DFT results

At the DFT-r2SCAN level, TlPbLaSe<sub>6</sub> [I4cm, no. 108] shows a cell volume V (Z = 4) of 1034 Å³ and a volume per atom of 28.72 Å³.
According to vdW-DF-C09, Cd<sub>3</sub>ZnTe<sub>4</sub> [Amm2, no. 38] has a conventional cell volume of 518.6 Å³ and a number of formula units Z of 2.
At the HISS level, MgS [R3m] shows a unit cell volume (hexagonal axes, Z = 9) of 405.3 Å³.
At the DFT-PBEsol level, 2H-ZnS shows a volume of the unit cell of 77.07 Å³ and a number of formula units Z of 2.
According to DFT-PBEsol, KSn3Te4 [Cmmm] has a volume of the unit cell (Z = 2) of 513.4 Å³.
At the SevenNet-l3i5 (machine-learned potential) level, SrPb<sub>3</sub>Cu<sub>2</sub>O<sub>4</sub>F<sub>4</sub> [Amm2, no. 38] shows a unit cell volume of 432.5 Å³, a number of atoms in the cell of 28 and a volume per atom of 15.45 Å³.
At the DFT-r2SCAN level, Nb<sub>3</sub>AsSe<sub>3</sub> [P6<sub>3</sub>/m, no. 176] shows a cell volume of 304.6 Å³ and a number of formula units Z of 2.
According to DFT-r2SCAN, Au3CuSn4 [P2/m] has a unit cell volume of 175.6 Å³ and a number of formula units Z of 1.
At the DFT-PBEsol level, InCu<sub>2</sub>AuSn<sub>2</sub> [I4mm, no. 107] shows a unit cell volume of 229.0 Å³ and a number of atoms in the cell of 12.
According to r²SCAN+rVV10, PrAcI6 [P-6] has a unit cell volume of 323.2 Å³ and a number of atoms in the cell of 8.
According to EAM (force field), Co3Pt6NiPd2 [P-1] has a cell volume of 162.6 Å³ and a number of formula units Z of 1.
At the SevenNet-0 (machine-learned potential) level, CoCuPd<sub>8</sub> [Cmmm, no. 65] shows a cell volume V of 294.0 Å³ and a number of formula units Z of 2.